DFT results

Ta3Mo5 (R32) | PBEsol | reflectance at 589 nm 65.67 % | refractive index at 193 nm 1.413 | extinction coefficient at 193 nm 3.094
Al2SiO5 (Pnnm), at 8 GPa | HSE06 | reflectance at 589 nm 5.096 % | refractive index at 589 nm 1.583 | extinction coefficient at 589 nm 0.000 | refractive index at 193 nm 1.691 | extinction coefficient at 193 nm 0.000; vs experiment: Al2SiO5 (andalusite, Pnnm) at ambient pressure: refractive index = 1.638 (single crystal, at 589 nm, mean of principal indices)
LuAsO4 (I41/amd) | HSE06+BSE | reflectance at 589 nm 9.780 % | refractive index at 589 nm 1.910
Mo2N (I41/amd), +2.4% uniaxial strain along [110] | PBEsol | reflectance at 589 nm 58.87 % | refractive index at 589 nm 4.362 | refractive index at 193 nm 1.398
PbSe (I-43m) | r2SCAN (remark: doubtful: two programs disagree under PBEsol) | reflectance at 589 nm 17.75 % | refractive index at 589 nm 2.456 | extinction coefficient at 589 nm 0.000; vs experiment: PbSe (Fm-3m): refractive index = 4.6 (at 3000 nm)
Cd3SnS3Se (P4/mmm) | r2SCAN | reflectance at 589 nm 40.10 % | refractive index at 589 nm 3.535 | extinction coefficient at 589 nm 1.744 | refractive index at 193 nm 1.403 | extinction coefficient at 193 nm 1.734